crystal  symmetry  theory  exfoliation energy [meV Å⁻²]
GeICl  P3m1, no. 156  r2SCAN+D4  10.6
magnesium tetrafluoroborate  P-3m1, no. 164  r2SCAN+rVV10  13.0